Simulation summary

## SiAs2 [P-42m]
r²SCAN results
magnetic moment: 0.00 Bohr magnetons per atom

## Al<sub>2</sub>GeI<sub>2</sub> [I-4m2, No. 119]
r²SCAN+rVV10 results
magnetic moment: 0.00 Bohr magnetons per atom

## Lu<sub>2</sub>CBr [P6<sub>3</sub>/mmc, No. 194]
r²SCAN results
magnetic moment: 0.00 Bohr magnetons per atom

## Bi<sub>6</sub>La<sub>4</sub>Ba<sub>3</sub> [R3, No. 146]
PBE results
magnetic moment: 0.00 Bohr magnetons per atom

## UTlO<sub>3</sub> [Fd-3m, No. 227]
r²SCAN results
magnetic moment: 0.00 Bohr magnetons per atom

## rhombohedral LaCrO3
r²SCAN+U results
magnetic moment: 0.00 Bohr magnetons per atom

## TiMgLi<sub>2</sub>O<sub>4</sub> [Pmn2<sub>1</sub>, No. 31]
r²SCAN results
magnetic moment: 0.00 Bohr magnetons per atom

## U<sub>4</sub>K<sub>3</sub>O<sub>12</sub> [P4/nmm, No. 129]
r²SCAN+U results
remark: the magnetic order is undecided
magnetic moment: 0.05 Bohr magnetons per atom

## CoRbBr<sub>3</sub> [R-3c, No. 167]
r²SCAN+rVV10 results
magnetic moment: 0.00 Bohr magnetons per atom

## YRbI<sub>3</sub> [P6<sub>3</sub>22, No. 182]
r²SCAN+rVV10 results
magnetic moment: 0.00 Bohr magnetons per atom

## CrO [R-3m, No. 166]
HSE06 results
magnetic moment: 0.00 Bohr magnetons per atom

## WCdMg<sub>2</sub>N<sub>4</sub> [Pc, No. 7]
r²SCAN results
magnetic moment: 0.00 Bohr magnetons per atom

## Ru<sub>2</sub>ThP<sub>2</sub> [I4/mmm, No. 139]
r²SCAN results
magnetic moment: 0.00 Bohr magnetons per atom

## FeIr3 [P63/mmc]
r²SCAN results
magnetic moment: 0.00 Bohr magnetons per atom

## Be<sub>3</sub>LaKO<sub>5</sub> [P3, No. 143]
r²SCAN+rVV10 results
magnetic moment: 0.00 Bohr magnetons per atom

## ThLi<sub>2</sub>O<sub>3</sub> [Cmmm, No. 65]
r²SCAN results
magnetic moment: 0.00 Bohr magnetons per atom